First-principles data

BaVAs2O8 in P21/c, at 600 K
functional: r2SCAN+U
wavenumber below which vibrational modes carry 50% of the heat current: 39 cm-1
wavenumber below which vibrational modes carry 90% of the heat current: 356 cm-1

K2Ge(IO3)6 in R-3, at 300 K
functional: r2SCAN
wavenumber below which vibrational modes carry 50% of the heat current: 38 cm-1
wavenumber below which vibrational modes carry 90% of the heat current: 160 cm-1

monoclinic As2 Se2 Te1 in #12, absolute temperature 300 K
functional: r2SCAN+rVV10
wavenumber below which vibrational modes carry 50% of the heat current: 37 cm-1
wavenumber below which vibrational modes carry 90% of the heat current: 94 cm-1

monoclinic Cu2 Hf1 Se1 Te2 in #12, absolute temperature 300 K
functional: r2SCAN
wavenumber below which vibrational modes carry 50% of the heat current: 27 cm-1
wavenumber below which vibrational modes carry 90% of the heat current: 62 cm-1

La2AgS4 in P21/c, at 300 K
functional: r2SCAN
wavenumber below which vibrational modes carry 50% of the heat current: 39 cm-1
wavenumber below which vibrational modes carry 90% of the heat current: 143 cm-1

fresnoite-type Rb$_2$V$_3$O$_8$, absolute temperature 300 K
functional: r2SCAN+U
wavenumber below which vibrational modes carry 50% of the heat current: 152 cm-1
wavenumber below which vibrational modes carry 90% of the heat current: 374 cm-1

KPrO2 in R-3m, at 300 K
functional: r2SCAN
wavenumber below which vibrational modes carry 50% of the heat current: 77 cm-1
wavenumber below which vibrational modes carry 90% of the heat current: 160 cm-1

monoclinic Br2 Nb1 Se2 in #12, absolute temperature 300 K
functional: r2SCAN+rVV10
wavenumber below which vibrational modes carry 50% of the heat current: 35 cm-1
wavenumber below which vibrational modes carry 90% of the heat current: 73 cm-1